Computed values

- TiNi12Zn3 (P4/mmm): r2SCAN + SOC magnetocrystalline anisotropy K -0.079 MJ/m³, E_MAE -0.0079 meV per magnetic atom, spin-only magnetisation 0.29 T
- NiTeSe4 (C2/m): r2SCAN + SOC magnetocrystalline anisotropy K 0.35 MJ/m³, E_MAE 0.30 meV per magnetic atom
- YMnGa2 (Cmcm): r2SCAN + SOC magnetocrystalline anisotropy K 0.24 MJ/m³, E_MAE 0.11 meV per magnetic atom, anisotropy field 1.2 T, hardness parameter κ 1.04, theoretical limit of the magnetic energy product (BH)_max 56 kJ/m³, spin-only magnetisation 0.53 T
- MnInGaBr4 (P2_1/m): r2SCAN + SOC magnetocrystalline anisotropy K 0.047 MJ/m³, E_MAE 0.065 meV per magnetic atom
- Ni3Rh3Ir2 (C2/m): r2SCAN + SOC magnetocrystalline anisotropy K 1.27 MJ/m³, E_MAE 0.20 meV per magnetic atom, anisotropy field 7.8 T, hardness parameter κ 3.10, theoretical limit of the magnetic energy product (BH)_max 33 kJ/m³, spin-only magnetisation 0.41 T
- MnRh2Zn (Fm-3m): r2SCAN + SOC magnetocrystalline anisotropy K 2.16 MJ/m³, E_MAE 0.73 meV per magnetic atom
- MnFe2AuN (P4/mmm): r2SCAN + SOC magnetocrystalline anisotropy K 1.97 MJ/m³, E_MAE 0.25 meV per magnetic atom, anisotropy field 2.9 T, hardness parameter κ 0.91, theoretical limit of the magnetic energy product (BH)_max 600 kJ/m³, spin-only magnetisation 1.74 T
- Ca2FeNi3P4 (P-4m2): r2SCAN + SOC magnetocrystalline anisotropy K -0.69 MJ/m³, E_MAE -0.63 meV per magnetic atom